DFT results

Calculations on K4Bi2O5 (P-1) with DFT-r2SCAN yield a modulus of rigidity (G) of 16.8 GPa, a Young's modulus of elasticity of 42.7 GPa, a Poisson's ratio (μ) of 0.27, a theoretical density of 4.79 g/cm3, a bulk modulus (K) of 30.0 GPa and a Ranganathan–Ostoja-Starzewski anisotropy index of 0.39. With DFT-r2SCAN, we obtain for MoSb2Zr6 (P-62m) a modulus of rigidity (G) of 49.9 GPa, a Young's modulus of elasticity of 131 GPa, a Poisson's ratio (μ) of 0.31, a theoretical density of 7.43 g/cm3, a bulk modulus (K) of 115 GPa and a Ranganathan–Ostoja-Starzewski anisotropy index of 0.56. Calculations on Hf4In3Ta (I4/mmm) with DFT-r2SCAN yield a modulus of rigidity (G) of 53.7 GPa, a Young's modulus of elasticity of 139 GPa, a Poisson's ratio (μ) of 0.30, a theoretical density of 12.2 g/cm3, a bulk modulus (K) of 115 GPa and a Ranganathan–Ostoja-Starzewski anisotropy index of 1.9. With DFT-r2SCAN, we obtain for Na3CaMg3AlF14 (R-3m) a modulus of rigidity (G) of 47.5 GPa, a Young's modulus of elasticity of 118 GPa, a Poisson's ratio (μ) of 0.25, a theoretical density of 3.05 g/cm3, a bulk modulus (K) of 78.5 GPa and a Ranganathan–Ostoja-Starzewski anisotropy index of 0.02. With r2SCAN+U, we obtain for As2O4V (P42/mbc) a modulus of rigidity (G) of 29 GPa and a Young's modulus of elasticity of 77 GPa. Calculations on Cr2TiS4 (C2/m) with DFT-r2SCAN yield a modulus of rigidity (G) of 54.6 GPa, a Young's modulus of elasticity of 134 GPa, a Poisson's ratio (μ) of 0.23, a theoretical density of 3.79 g/cm3, a bulk modulus (K) of 81.9 GPa and a Ranganathan–Ostoja-Starzewski anisotropy index of 0.15. Calculations on Al3MgSc5 (P63/mcm) with DFT-r2SCAN yield a modulus of rigidity (G) of 53 GPa and a Young's modulus of elasticity of 127 GPa. With DFT-r2SCAN, we obtain for Sr3Zn4Ge2 (C2/m) a modulus of rigidity (G) of 30.7 GPa, a Young's modulus of elasticity of 75.4 GPa, a Poisson's ratio (μ) of 0.23, a theoretical density of 5.03 g/cm3, a bulk modulus (K) of 43.2 GPa and a Ranganathan–Ostoja-Starzewski anisotropy index of 1.1. With DFT-r2SCAN, we obtain for HfZn (Pm-3m) a modulus of rigidity (G) of 55 GPa and a Young's modulus of elasticity of 143 GPa. Calculations on Al3B4LaO12 (R32) with DFT-r2SCAN yield a modulus of rigidity (G) of 85.7 GPa, a Young's modulus of elasticity of 224 GPa, a Poisson's ratio (μ) of 0.31, a theoretical density of 4.06 g/cm3, a bulk modulus (K) of 186 GPa and a Ranganathan–Ostoja-Starzewski anisotropy index of 0.56. Calculations on Hg4Po3Te (P3121) with r2SCAN+rVV10 yield a modulus of rigidity (G) of 13 GPa and a Young's modulus of elasticity of 34 GPa. With DFT-r2SCAN, we obtain for Al2FeNiPt2Ti2 (P-4m2) a modulus of rigidity (G) of 63.0 GPa, a Young's modulus of elasticity of 170 GPa, a Poisson's ratio (μ) of 0.35, a theoretical density of 9.76 g/cm3, a bulk modulus (K) of 187 GPa and a Ranganathan–Ostoja-Starzewski anisotropy index of 1.5.